Calculated properties

formula  symmetry  theory  remark  result
cubic SiC7  P-43m  MEAM (force field)  -  volume of the conventional unit cell (8 atoms) 47.56 Å³
orthorhombic CoRuAgCu  Pmm2  r2SCAN  -  volume of the conventional unit cell 54.56 Å³; number of atoms in the cell 4
hcp silver  -  PET-MAD-S 1.6 (machine-learned potential)  -  volume of the conventional unit cell 34.94 Å³; number of atoms in the cell 2; volume per atom 17.47 Å³
cubic RuCoZnSi  F-43m  SevenNet-l3i5 (machine-learned potential)  -  volume of the conventional unit cell 197.3 Å³; number of formula units Z 4; volume per atom 12.33 Å³
tetragonal LiCu2P2  I4/mmm  PBE  -  volume of the conventional unit cell (10 atoms) 146.5 Å³; volume per atom 14.65 Å³
tetragonal ordered Cd0.5Hg0.25Zn0.25Se  P-4m2  r2SCAN  -  volume of the conventional unit cell 219.0 Å³; number of atoms in the cell 8
tetragonal FePtNi6  P4/mmm  PBE  -  volume of the conventional unit cell 93.27 Å³; number of formula units Z 1
Fe2SeTe  P-6m2  PBE  -  volume of the conventional unit cell (4 atoms) 71.60 Å³
orthorhombic Hf2Nb2CN2  Imm2  PET-OMat-S (machine-learned potential)  -  volume of the conventional unit cell 182.2 Å³; number of atoms in the cell 14; volume per atom 13.01 Å³
tetragonal Zr4Ti4Cu3Ag  I4mm  EAM (force field)  doubtful: it relaxed to a cell whose proportions differ from the given one's by over 8%  volume of the conventional unit cell 422.3 Å³; number of atoms in the cell 24
Ba3Hf3Sb2P4  P-1  WC  -  volume of the conventional unit cell (12 atoms) 311.6 Å³
orthorhombic Cs3H2F  Cmcm  r2SCAN+D3(BJ)  -  volume of the conventional unit cell (24 atoms) 707.8 Å³
BaAg2CuF8  I-4  r2SCAN  -  volume of the conventional unit cell 332.6 Å³; number of atoms in the cell 24
monoclinic RbK3Cl5  C2/m  r2SCAN+rVV10  -  volume of the conventional unit cell 1263 Å³; number of atoms in the cell 36
monoclinic CdSbSe2I  C2/m  r2SCAN+rVV10  -  volume of the conventional unit cell 574.8 Å³; number of formula units Z 4
SnGe7  P3m1  GFN1-xTB (tight binding)  -  volume of the conventional unit cell 201.7 Å³; number of formula units Z 1